Simulation summary

When KHfIO6 (space group P312) is calculated with DFT-r2SCAN, the net magnetic moment is 0.00 μB per formula unit. We ran DFT-r2SCAN on Cu3PSe3S (space group Cm) and found that its total spin moment is 0.00 μB/formula unit. We ran HSE06+D3 on skippenite (Bi2TeSe2) (space group R-3m) and found that its magnetic moment is 0.00 μB/formula unit. We ran DFT-r2SCAN on GdCoAl4 (space group Cmcm) (remark: other calculations of this phase find no net moment) and found that its magnetic moment is 7.04 μB/formula unit. When FeCo4Ni2Pd (space group Pm) is calculated with DFT-r2SCAN (remark: another spin order may be lower), the total magnetic moment is 11.99 μB/formula unit. When SrLaSc3RuSn2 (space group P4/mmm) is calculated with DFT-r2SCAN, the net moment is 0.00 μB per formula unit. When TiCoPtAl (space group Pmmm) is calculated with DFT-PBE (remark: another spin order may be lower), the net magnetic moment is 0.89 μB per formula unit. When hexagonal germania is calculated with DFT-r2SCAN, the net moment is 0.00 μB/formula unit. When FeBr2 (space group P-3m1) is calculated with DFT-r2SCAN, the total magnetic moment is 4.00 μB per formula unit. We ran r2SCAN+U on KTi2F7 (space group C2/c) and found that its net moment is 2.0 μB per formula unit. When anhydrite-type sodium perchlorate is calculated with DFT-HSE06, the total spin moment per formula unit is 0.00 μB. We ran DFT-r2SCAN on Ag3F5 (space group C2/m) (remark: the magnetic order is undecided) and found that its magnetic moment per formula unit is 1.00 μB. We ran DFT-PBE on NaCl-type zinc telluride and found that its magnetic moment is 0.00 μB per formula unit. When Tl3CrNp2Te6 (space group C2/m) is calculated with r2SCAN+rVV10, the net magnetic moment is 11.00 μB per formula unit. We ran DFT-r2SCAN on Cd2SnSiN4 (space group Pmn21) and found that its magnetic moment per formula unit is 0.00 μB. We ran r2SCAN+rVV10 on Rb2GdYS4 (space group P-3m1) and found that its net moment is 0.00 μB per formula unit. When CaAu2 (space group Fd-3m) is calculated with DFT-r2SCAN, the net moment is 0.00 μB/formula unit. When K3BrCl2 (space group P-3m1) is calculated with DFT-r2SCAN, the magnetic moment is 0.00 μB/formula unit. When L12-ordered Ni3Co is calculated with HISS, the total magnetic moment per formula unit is 4.13 μB. When Cu3NiV4O14 (space group P1) is calculated with DFT-HSE06 (remark: another spin order may be lower), the net moment is 5.00 μB per formula unit. We ran DFT (LDA) on FePt2Ga (space group I4/mmm) and found that its net magnetic moment is 3.15 μB/formula unit. When Zn2BeSe3 (space group Cc) is calculated with r2SCAN+rVV10, the net magnetic moment is 0.00 μB per formula unit. We ran r2SCAN+rVV10 on Ag2HgSiTe3Se (space group Cm) and found that its magnetic moment is 0.00 μB/formula unit. When Zr7N6H2 (space group R-3m) is calculated with DFT-r2SCAN, the net moment per formula unit is 0.00 μB. We ran DFT-r2SCAN on Sc2CuSi3 (space group P-6m2) and found that its net magnetic moment is 0.00 μB per formula unit. When Zr2MoS6 (space group C2/m) is calculated with rVV10 (remark: another spin order may be lower), the magnetic moment is 1.64 μB/formula unit. When CaMo3P (space group R-3m) is calculated with DFT-r2SCAN, the magnetic moment is 0.00 μB/formula unit. We ran DFT-HSE06 on LaOSe (space group Cmce) and found that its magnetic moment per formula unit is 0.00 μB. When FeCoIr2 (space group Pmma) is calculated with DFT-r2SCAN, the total magnetic moment is 0.00 μB/formula unit. We ran DFT-HSE06 on PbSc2RuO6 (space group R3) (remark: another spin order may be lower) and found that its net moment is 2.0 μB per formula unit. When PdCu2Sb2 (space group C2/m) is calculated with r2SCAN+rVV10, the net moment is 0.00 μB/formula unit. When L12 FeCu3 (space group Pm-3m) is calculated with EV93 (remark: not the ground state), the net magnetic moment is 2.66 μB/formula unit.